First-principles data

At the r2SCAN level, CaLa3Ga4 (P4/mmm) shows a real part of the dielectric function at 633 nm of -4.3 and an absorptive part ε2 of the complex permittivity for 633 nm light of 30.
According to r2SCAN, SrCuP (P6_3/mmc) has an average volume per atom of 20.7 Å³/atom.
According to r2SCAN+rVV10, Cs2TcP2 (Ibam) has a maximum ρλ over the transport axes of 372 ×10⁻¹⁶ Ω m² and a charge-current spin polarization Pj of 13 %.
At the r2SCAN with HSE06 band edges level, TiFe2/InAlAs2(110) (remark: this method failed its lab check) shows a Schottky barrier height for electrons of 0.60 eV and a Schottky barrier height for holes of 0.76 eV.
According to HSE06, ScV2O6 (Cm) (temperature: 300) has a τ_4ph⁻¹/τ_tot⁻¹ for heat-carrying phonons at room temperature (HSE06, Boltzmann equation) of 10.8 % and a phonon MFP at 50% of cumulative κL at room temperature from the HSE06 Boltzmann transport equation of 4.8 nm.
According to r2SCAN, Zr3Pt2CuAl3 (P-62m) has a lightness (L*) of 81, an a* of 1, a yellowness (b*) of 2 and a C* of 2.
According to PBEsol+DMFT at 600 K with a fixed double counting, paramagnetic, BaCo2N2 (P-3m1) (double counting: fixed, bands: pbesol, kelvin: 600) has an Eg (DMFT, paramagnetic) of 0.0 eV, a m*/m_band (DMFT) of 1.83, a coefficient of the T-linear electronic heat capacity per formula unit in DMFT of 26.4 mJ/(mol K²), a maximum persistent local moment μ_loc (one Cartesian component, paramagnetic DMFT) of 0.67 Bohr magnetons and a largest instantaneous local magnetic moment along one axis from DMFT of 1.74 Bohr magnetons.
At the r2SCAN+rVV10 level, Pnnm FeSe2(001) on C2/c Nb2O5(100) shows an interface separation energy of 0.75 J m⁻², a smallest cross-interface atomic separation of 2.00 Å and an interface dipole Δ of -0.31 eV.
According to r2SCAN, Zr2AlSb3 (P-4m2) has a calculated band gap with SOC of 0.00 eV.
At the r2SCAN+U level, alluaudite-type AgNi3(HPO4)2(PO4) shows an electric field gradient Vzz at Ag of 7.74 ×10²¹ V/m², a η of the EFG at Ag of 0.69, an electric field gradient Vzz at H of 1.49 ×10²¹ V/m², a η of the EFG at H of 0.31, an absolute value of the nuclear quadrupole coupling constant of hydrogen of 0.103 MHz and a H NQR frequency ν_NQR (highest line) of 0.086 MHz.
According to r2SCAN, Ba2In2Ge2As (C2/m) has a normalized first moment of the occupied Ge 4s projected density of states about EF of -7.80 eV, a number of electrons in occupied 4p states per Ge atom of 3.0, a normalized first moment of the occupied Ge 4p projected density of states about EF of -2.33 eV, a number of electrons in occupied 4s states per As atom of 1.6, a normalized first moment of the occupied As 4s projected density of states about EF of -9.97 eV and a number of electrons in occupied 4p states per As atom of 4.4.
At the r2SCAN+rVV10 level, C14H13Ag2NO5P2 (P-1) shows a density of states effective mass for electrons of 3.4 mₑ, a conduction band effective density of states Nc at room temperature of 1.6e+20 per cm³, a spacing of the two lowest CBs of 0.60 eV, a hole DOS effective mass of 15 mₑ, a valence band effective density of states Nv at room temperature of 1.4e+21 per cm³ and an energy offset between the first and second valence bands of 0.13 eV.
According to r2SCAN+rVV10 with HSE06 band edges, Cl_O in dilithium naphthalenedicarboxylate (P2_1/c) (Wyckoff position 4e at (0.08, 0.04, 0.69), chemical potentials fixed by the host's decomposition products) (remark: further charges may be stable) has a formation energy at the VBM for charge state 0 of 2.73 eV.
According to r2SCAN+rVV10, Ca2MgAs2 (Cmc2_1) (for T = 600 K) has a frequency at which the normalised accumulated lattice thermal conductivity reaches 50% of 53 1/cm and a frequency at which the normalised accumulated lattice thermal conductivity reaches 90% of 127 1/cm.
At the r2SCAN+U+rVV10 level, BiCrGeO5 (Fmm2) shows a calculated band-gap energy of 1.26 eV.
At the HISS level, krypton (Im-3m) (at 3 GPa) shows a calculated Eg^dir of 9.541 eV. As measured, Kr (solid, Fm-3m) at ambient pressure has a band gap of 11.61 eV.
According to r2SCAN, the (10-11) face of SmAu3Al7 (R-3c) (terminated by AuAl over Sm and, on the other side, terminated by Al over Al, AuAl and Al) has a mean surface energy γ of 1.38 J m⁻² and a mean surface stress (fxx + fyy)/2 (tension positive) of 0.6 N/m.
According to r2SCAN, YMgRh4Sb2 (R-3m) has a maximum ρλ over the transport axes of 16.6 ×10⁻¹⁶ Ω m².
At the r2SCAN level, LiCu5P2S8 (Pm) shows a crystallographic density Dx of 3.82 g/cm^3, a ΔE vs. competing phases of 3 meV atom⁻¹ and a cohesive energy of the solid of 3.71 eV/atom.
According to r2SCAN, CsCl-type MgPd has a calculated band-gap energy of 0.00 eV.
At the r2SCAN+U level, MnTiV4O14 (P-3) (remark: the magnetic order is undecided) shows a maximum local moment m_max of 2.55 Bohr magnetons, a saturation magnetization of 0.11 T and an energy by which FM order is favored over the best competing order of 0.0 meV per magnetic atom.
According to r2SCAN+U, ZnMnF4 (P2_1/c) has an average volume per atom of 12.3 Å³/atom.
At the rVV10 level, TaWSe3Te (P3m1) ([0001]–[1-100] shear strain: +1.5%) shows a density of electronic states g(E) within roughly 0.2 eV on either side of the Fermi level of 0.564 states/eV per atom, an energy relative to the unstrained structure of 0.166 meV atom⁻¹ and a shear stress of 0.148 GPa.
At the PBEsol level, Nb11Ta (Cmmm) (at 9 GPa) shows an average volume per atom of 16.8 Å³/atom.
According to r2SCAN, CaAg2 (Imma) (under biaxial strain of +3% in the (010) plane, other dimensions fixed) has a lowest zone-center optical phonon frequency (negative if imaginary) of 56.06 1/cm.
At the r2SCAN level, Cu2ZrGe (Cmcm) shows a Cu 3d projected DOS at the Fermi level (states/eV per Cu atom) of 0.082, a Zr 4d projected DOS at the Fermi level (states/eV per Zr atom) of 0.86, a Ge 4s projected DOS at the Fermi level (states/eV per Ge atom) of 0.011 and a Ge 4p projected DOS at the Fermi level (states/eV per Ge atom) of 0.12.
According to r2SCAN, the (001) face of La3GaOS5 (Pnma) (terminated by GaS over S and La) has a surface energy of 0.56 J m⁻².
At the r2SCAN+rVV10 level, Fr2KTlCl6 (Fm-3m) shows an occupied Cl 3p band center relative to the valence band maximum of -0.76 eV.
According to PBEsol, Ag2Cu3Al3 (R32) (constrained to the Ag2Zn3Al3 lattice) has a density of electronic states g(E) within roughly 0.2 eV on either side of the Fermi level of 0.323 states/eV per atom.
At the HSE06+D3 level, BaSiSb2 (I-42d) shows an E_f of -0.51 eV/atom.
According to r2SCAN with HSE06 band edges, S_F in Na2CaZrSi2O7F2 (P2_1/c) (4e site, x = 0.37, y = 0.13, z = 0.99, in the growth limit that most favours the defect) (remark: further charges may be stable) has a formation energy at the VBM for charge state +3 of -2.82 eV, a formation energy at the VBM for charge state +2 of -1.22 eV, a formation energy at the VBM for charge state 0 of 2.47 eV and a formation energy at the VBM for charge state -1 of 5.48 eV.
According to r2SCAN, SrZn2Si2 (P4/nmm) has a bare intraband plasma frequency ħω_p of 4.92 eV, a minimum unscreened plasma energy over polarizations of 1.78 eV, an energy of the lowest-lying plasmon of 13.78 eV, a solar absorptivity of the opaque material of 46 %, a visible transmittance T_vis at a film thickness of 10 nm of 22 % and a hyperbolic bandwidth of 0.53 eV.